Simulation summary

formula; symmetry; functional; result
Sr2GdWO6; C2/m, no. 12; r2SCAN+U; "mean Bader basin volume (Sr) 16.9 Å³; mean Bader basin volume (Gd) 14.1 Å³; mean Bader basin volume (W) 9.6 Å³; mean Bader basin volume (O) 14.2 Å³"
MnNiPd2; P4/mmm, no. 123; DFT-r2SCAN; "mean Bader basin volume (Mn) 10.5 Å³; mean Bader basin volume (Ni) 11.9 Å³; mean Bader basin volume (Pd) 16.2 Å³"